Computed values

Th(AsO4)Br in No. 12
functional: r2SCAN
magnitude of the As quadrupole coupling constant: 45.6 MHz
highest As NQR frequency: 23.5 MHz
principal EFG component V_zz at the Br site: 10.0 ×10²¹ V/m²
asymmetry parameter of the electric field gradient at Br: 0.54
magnitude of the Br quadrupole coupling constant: 74.7 MHz
highest Br NQR frequency: 39.1 MHz

NbPt6In in No. 123
functional: r2SCAN
magnitude of the In quadrupole coupling constant: 50.3 MHz
highest In NQR frequency: 8.39 MHz